First-principles data

Crystal & Space group & System & Functional & Result \\
\hline
BaVOF4 & Fdd2 & (100) surface, ending in OF (out of OF3) over 2 F (out of OF3) and Ba2V2F2 & r2SCAN+U & sphere-integrated magnetisation of the outermost vanadium atoms 0.72 Bohr magnetons \\
Co$_{2}$V$_{2}$O$_{5}$(SeO$_{3}$)$_{2}$(001) surface & P2$_{1}$/m, No. 11 & 2 O termination above Se & r2SCAN+U & sphere-integrated magnetisation of the outermost cobalt atoms 2.62 Bohr magnetons \\
ordered Rb$_{0.5}$Na$_{3.5}$CoO$_{3}$(110) surface & C2/m, No. 12 & half a layer of Rb termination above Na & r2SCAN+U & sphere-integrated magnetisation of the outermost cobalt atoms 2.37 Bohr magnetons \\
SrMoAsO$_{6}$(2-1-12) surface & P312, No. 149 & O termination above O, O and SrMoAs & r2SCAN+U & sphere-integrated magnetisation of the outermost molybdenum atoms 0.00 Bohr magnetons \\
Cu$_{2}$O$_{3}$(0001) surface & R-3c, No. 167 & Cu termination above 3 O & r2SCAN & sphere-integrated magnetisation of the outermost copper atoms 0.60 Bohr magnetons \\
SrFeP$_{2}$O$_{7}$(001) surface & P2$_{1}$/c, No. 14 & O termination above Sr & r2SCAN+U & sphere-integrated magnetisation of the outermost iron atoms 3.32 Bohr magnetons \\
Gd$_{3}$CoNi(20-1) surface & C2/m, No. 12 & Gd termination above Gd and Co & r2SCAN & sphere-integrated magnetisation of the outermost gadolinium atoms 7.31 Bohr magnetons; sphere-integrated magnetisation of the outermost cobalt atoms 1.25 Bohr magnetons \\
K$_{2}$Co(CO$_{3}$)$_{2}$·4H$_{2}$O(10-2) surface & P2$_{1}$/c, No. 14 & H termination above K & r2SCAN+U+rVV10 & sphere-integrated magnetisation of the outermost cobalt atoms 2.62 Bohr magnetons \\
UFe2Si2 & I4/mmm & (001) surface, ending in half a plane of U over Si & r2SCAN & sphere-integrated magnetisation of the outermost uranium atoms 2.20 Bohr magnetons \\
MnSiF6 & R-3 & (10-14) surface, ending in F over F and MnSiF2 & r2SCAN+U & sphere-integrated magnetisation of the outermost manganese atoms 4.11 Bohr magnetons \\
ScFeC$_{2}$(001) surface & P4/nmm, No. 129 & ScC termination above C & r2SCAN & sphere-integrated magnetisation of the outermost iron atoms 1.98 Bohr magnetons \\
Fe5SiB2 & I4/mcm & (101) surface, ending in half a plane of Si over Fe & r2SCAN & sphere-integrated magnetisation of the outermost iron atoms 2.73 Bohr magnetons \\
PbNiF$_{6}$(10-11) surface & R-3, No. 148 & half a layer of Ni termination above F & r2SCAN+U & sphere-integrated magnetisation of the outermost nickel atoms 1.70 Bohr magnetons \\
Rb$_{2}$WCl$_{6}$(20-1) surface & C2/m, No. 12 & RbCl$_{3}$ termination above W & r2SCAN+U+rVV10 & sphere-integrated magnetisation of the outermost tungsten atoms 1.26 Bohr magnetons \\
Mn3Co4Ge & I4/mmm & (101) surface, ending in half a plane of Ge over Co & r2SCAN & sphere-integrated magnetisation of the outermost manganese atoms 3.60 Bohr magnetons \\
BaMnP2O7 & P-1 & (01-1) surface, ending in O over O and Ba & r2SCAN+U & sphere-integrated magnetisation of the outermost manganese atoms 4.13 Bohr magnetons \\